Simulation summary

Crystal & Space group & Case & Theory & Remark & Result \\
\hline
copper hafnium selenide Cu$_{4}$HfSe$_{4}$ & I$\bar{4}$2m & - & r²SCAN & - & avg. Bader vol. (Cu) 15.3 Å3; avg. Bader vol. (Hf) 13.8 Å3; avg. Bader vol. (Se) 27.8 Å3 \\
wurtzite zinc oxide & - & vacancy-mediated In diffusion on the Zn sublattice, q = -1 & RPA+ on r²SCAN's orbitals & this method missed its lab check & migration barrier in the (0 0 1) plane 1.27 eV \\
I41md TaP(001) on Pnma Sb2Se3(100) & - & - & r²SCAN+rVV10 & - & shortest film–substrate distance 2.50 Å \\
Zn3Fe2SiS8 & Pc & transition: Curie & r²SCAN fit to orders & - & mean-field Curie temperature from energy mapping 1889 K; Curie–Weiss temperature Θ$_{CW}$ from exchange parameters fitted to magnetic orderings -2298 K; spin-wave bandwidth from exchange constants fitted to magnetic orderings 207 meV \\
rubidium molybdenum chloride Rb$_{2}$MoCl$_{6}$ & R$\bar{3}$m & - & r²SCAN+U+rVV10 & - & Rb 4p electron count per atom (filled states) 6.0; occupied Rb 4p band centre relative to the VBM -9.04 eV; Mo 4d electron count per atom (filled states) 4.4; Cl 3p electron count per atom (filled states) 5.5; occupied Cl 3p band centre relative to the VBM -2.01 eV \\
Li$_{2}$Mg$_{2}$(SO$_{4}$)$_{3}$ & Pbcn & substitutional N impurity at the O site, on the 8d position, fractional coordinates 0.18, 0.17, 0.74 & r²SCAN with HSE06 band edges & - & transition level ε(+/0) measured from the VBM 0.97 eV; transition level ε(+/0) measured down from the CBM 6.79 eV; transition level ε(0/-) measured from the VBM 3.04 eV; transition level ε(0/-) measured down from the CBM 4.72 eV \\
barium terbium silver telluride BaTbAgTe$_{3}$ & Cmcm & - & r²SCAN+rVV10 & - & square root of the per-axis mean-square displacement (MSD) of Ag at 298 K 0.139 Å; square root of the per-axis mean-square displacement (MSD) of Ba at 298 K 0.122 Å; square root of the per-axis mean-square displacement (MSD) of Tb at 298 K 0.105 Å; square root of the per-axis mean-square displacement (MSD) of Te at 298 K 0.106 Å \\
Ba$_{2}$SiAl & R3m & - & HSE & - & minimum optical phonon frequency ω$_{min}$ at the Γ point (imaginary modes negative) -68.55 1/cm \\
cubic CdF$_{2}$(110)/rhombohedral ZnSnF$_{6}$(01$\bar{1}$2) junction & - & - & r²SCAN+rVV10 & - & work of separation per unit area 0.30 J/m²; shortest film–substrate distance 2.30 Å; interface dipole Δ 0.46 eV \\
stannite silver zinc tin sulfide & - & conduction electrons & HSE06+SOC & - & Seebeck coefficient S at T = 300 K and doping concentration 1e+18 cm⁻³ -280 uV/K; Seebeck coefficient S at T = 300 K and doping concentration 1e+19 cm⁻³ -112 uV/K; Seebeck coefficient S at T = 300 K and doping concentration 1e+20 cm⁻³ -31 uV/K \\
Sb$_{4}$Te$_{2}$S & R$\bar{3}$m & - & rVV10 & - & arithmetic mean of the Voigt and Reuss shear moduli 18.92 GPa; VRH Young's modulus 48.23 GPa; elastic tensor component C$_{11}$ 75.83 GPa; elastic tensor component C$_{12}$ 25.17 GPa; elastic tensor component C$_{13}$ 26.13 GPa; elastic tensor component C$_{33}$ 36.22 GPa \\
barium magnesium oxide BaMgO$_{2}$ & P4/nmm & - & AK13 & doubtful & reciprocal of the direction-averaged inverse hole effective mass 1.733 mₑ \\